Simulation summary

* NaPt₅Ge₂ (space group Immm): r2SCAN meta-GGA atomic volume 17 A^3/atom
* K₄MnO₄ (space group P-1): r²SCAN+U O vacancy formation energy E_vac at the surface 3.32 eV
* Fe₃Ni₅(11-20) (space group R3m), 4.9 Å film: r2SCAN meta-GGA theoretical bandgap energy 0.0 eV
* TaNbW₂C₃ (space group R3m), V_{W}× (3-fold site), 28-atom cell: BEEF-vdW electronic DOS in a window of about ±0.4 eV centered on the Fermi energy 0.410 states/eV per atom
* CuPtO₂ (space group Pmna): HSE06 hybrid DFT theoretical smallest direct band-gap energy Eg,dir 2.85 eV, theoretical electronic band gap Eg with SOC included 2.37 eV
* C₄H₁₂AuN (space group P4/nmm): r²SCAN+rVV10 NN H–C separation 1.09 Å, NN N–C separation 1.49 Å, NN Au–C separation 3.59 Å
* BiInO₄ (space group P2/c), n-type carriers: r²SCAN+SOC (remark: The undoped crystal's own electrons and holes change the coefficient by 10 μV/K or more up to 10¹⁹ per cm³ at 600 K and up to 10¹⁹ at 900 K, and the second set's often at heavier doping and lower temperature too. Those values hang on the gap, and on giving electrons and holes the same relaxation time. r2SCAN usually makes a gap too narrow. HSE06 gives these bands a gap of 1.16 eV) peak τ-scaled power factor σS²/τ at 300 K 1.4 ×10¹⁰ W/(m K² s), peak τ-scaled power factor σS²/τ at 600 K 3.9 ×10¹⁰ W/(m K² s), peak τ-scaled power factor σS²/τ at 900 K 7.0 ×10¹⁰ W/(m K² s)
* Ag2HgGeTe2Se2 (space group Fmm2), (001) surface, ending in half a plane of Ag over 2 Te: r²SCAN+rVV10 WF 4.4 eV
* BaV8O21 (space group P-1), Ni on V's site, site 2i at 0.46 0.18 0.08: r²SCAN with HSE06 band edges (remark: further charges may be stable) trap level Et − Ev (3+/2+) 0.98 eV, trap depth Ec − Et (3+/2+) 1.43 eV, trap level Et − Ev (2+/+) 1.15 eV, trap depth Ec − Et (2+/+) 1.27 eV, trap level Et − Ev (+/-) 1.50 eV, trap depth Ec − Et (+/-) 0.91 eV
* InGa₂PaCl₈ (space group P2/m): r²SCAN+rVV10 E_hull 135 meV per atom, atomization energy per atom 3.65 eV per atom, ρ 3.45 g/cc, SOC-corrected formation energy -1.483 eV per atom
* V5Mn4Rh (space group P4/mmm): r2SCAN meta-GGA worst-axis ρ0λ 14.4 ×10⁻¹⁶ Ω m², degree of spin polarization of the current -68 %
* Cu2HgSnS3Te (space group Cm): DFT (PBEsol) length of lattice vector a 8.050 Å, b-axis lattice constant 8.069 Å, unit-cell parameter c 6.868 Å, ρ 6.091 g/cc, average distance from each atom to its closest neighbor 2.373 Å, angle between the a and c axes of the conventional cell 125.0 °